Calculated properties

Formula  Symmetry  System  Method  Remark  Volume [A^3/atom]
CaHg2Sb2  P-3m1  -  DFT-LDA  -  27
V2O4.875Te0.125  Pmmn  chemically disordered alloy  r2SCAN+rVV10  The cell didn't keep the structure that is given, since its atoms moved up to 2.7 Å from their sites, so its values are those of a distorted form  13
CaPbAl2O5  Cm  -  DFT (PBEsol)  -  12
B6Sb  R-3m  -  optB88-vdW  -  10
HfVAl2  P4/mmm  -  r2SCAN meta-GGA  -  17
PtZn3  Pm-3m  -  r2SCAN+rVV10  -  14
Y5Ag  P4/mmm  -  r2SCAN meta-GGA  -  30
Sr2LaBiAlO4  P4/nmm  -  r2SCAN meta-GGA  -  18
Sr5Zn2  C2/c  -  r2SCAN meta-GGA  -  42
La6Pt13In4  Im-3m  -  r2SCAN meta-GGA  -  21
CaMgTl2  Fm-3m  -  r2SCAN meta-GGA  -  26
SrMg2Ga  Cmcm  -  r2SCAN meta-GGA  -  26
La9Sn3C2  P-3m1  -  r2SCAN meta-GGA  -  29
SiTeS  Cc  -  r2SCAN+rVV10  -  28
TlZnRhF6  Imma  -  r2SCAN meta-GGA  -  15
Lu2NBi  P4/nmm  -  r2SCAN meta-GGA  -  22